Compound & Symmetry & Case & Method & Remark & Result \\
\hline
In2GaN3 & Pm, #6 & - & HSE & - & avg. distance from Ga to its 4 NNs 1.991 Å \\
NbAu2 & P6/mmm, #191 & (11-20)-plane biaxial strain: -4.5% & HSE & doubtful & mean Fermi speed 7.865 10⁵ m/s \\
CaAlO(BO3) & Ccc2 & Be on B's site & r2SCAN with HSE06 band edges & - & number of unpaired electrons in the +2 charge state 1; number of unpaired electrons in the +1 charge state 0.00; number of unpaired electrons in the 0 charge state 1; number of unpaired electrons in the -1 charge state 0.00 \\
Cs2NpSe4 & I4/mmm, #139 & - & HSE & - & computed bandgap energy 0.00 eV \\
bismuth selenide & C2/m, #12 & electron transport & r2SCAN + spin-orbit coupling & The undoped crystal's own electrons and holes change the coefficient by 10 μV/K or more up to 10¹⁸ per cm³ at 600 K and up to 10¹⁹ at 900 K, and the second set's often at heavier doping and lower temperature too. Those values hang on the gap, and on giving electrons and holes the same relaxation time. r2SCAN usually makes a gap too narrow. HSE06 gives these bands a gap of 0.57 eV & S (300 K, doping 1e+18 cm⁻³) -368 μV K⁻¹; S (300 K, doping 1e+19 cm⁻³) -184 μV K⁻¹; S (300 K, doping 1e+20 cm⁻³) -60 μV K⁻¹ \\
AsPO4 & P21/m, #11 & - & r2SCAN+rVV10 & - & electron effective mass parallel to the layers 2.4 m_0; m*_DOS (electrons) 2.2 m_0; electron effective density of states (Nc) at 300 K 8.1e+19 per cm³; spacing of the two lowest CBs 0.29 eV; hole effective mass mp* 1.1 m_0; hole eff. mass (in-plane) 0.92 m_0 \\
Cu3Al7O12 & P-31m & - & r²SCAN & - & total magnetic moment per atom 0.00 μ_B/atom \\
Rb2PbCeSe4 & P2/m, #10 & - & r2SCAN+rVV10 & - & energy separation between the two highest valence bands 0.50 eV \\
PtGaTaO6 & P42nm, #102 & 300 K & r²SCAN & - & lattice thermal conductivity along the a axis 14 W/m·K; LTC along the b-axis 14 W/m·K; lattice thermal conductivity along the c axis 15 W/m·K \\
Y4Pd3Zn & Pmm2, #25 & - & r²SCAN & - & computed bandgap energy 0.00 eV \\
Nb14IrPt & Cmmm & - & r²SCAN & - & reflectance at 450 nm 56 %; reflectance at 550 nm 65 %; reflectance at 633 nm 67 %; reflectance at 650 nm 67 % \\
Fe3Al2Si (10-10) surface & P63/mmc, #194 & 4.1 Å slab & HSE & - & work function 4.28 eV \\
Th3Ir2Ga2 & Immm, #71 & - & r²SCAN & - & total magnetic moment per atom 0.00 μ_B/atom \\
CrFeRuSi & F-43m, #216 & - & r²SCAN & - & average chromium spin moment with its induced spin polarisation included 1.98 μB \\
La3NiIn5 & P-62m, #189 & - & r²SCAN & - & reflectance at 450 nm 58 %; reflectance at 550 nm 52 %; reflectance at 633 nm 57 %; reflectance at 650 nm 56 % \\
Mo2RhIr5 & Amm2 & - & r²SCAN & - & average volume per atom 14.3 Å^3/atom \\
Sc3Ni2PdGa3 & P-62m, #189 & - & r²SCAN & - & reflectance at 450 nm 50 %; reflectance at 550 nm 58 %; reflectance at 633 nm 50 %; reflectance at 650 nm 50 % \\
hexagonal diamond Si & P63/mmc & -0.75% biaxial strain in the (0001) plane & LDA & - & softest optical mode frequency at q = 0 (negative if unstable) 95.06 cm^-1 \\
ordered Mg0.5Hg0.5Te & P-4m2, #115 & - & HSE & - & computed largest energy gap near the Fermi level 1.415 eV; computed electronic gap between occupied and empty levels 1.415 eV \\
Sr2Mn3O8 & C2/m, #12 & - & r2SCAN+U & - & specific heat at constant volume at 298 K 0.516 J/g·K \\
Pb2ZnI6 & P-31m, #162 & - & HSE06+D3 & - & computed bandgap energy 2.94 eV \\
LaNi4Si & Cmmm, #65 & - & LDA & - & total magnetic moment per atom 0.00 μ_B/atom \\
Rb3Y3PuS8 & R-3m, #166 & - & r2SCAN+rVV10 & - & m*_DOS (electrons) 6.6 m_0; electron effective density of states (Nc) at 300 K 4.2e+20 per cm³; separation between the lowest conduction band and the next one of the same spin 0.09 eV; separation between the spin-up and spin-down conduction band minima 1.15 eV; hole effective mass mp* 2.1 m_0; density of states effective mass of holes 2.1 m_0 \\
Mg4TiN4 & P-1, #2 & - & r²SCAN & - & formation energy from the elements -1.17 eV atom⁻¹ \\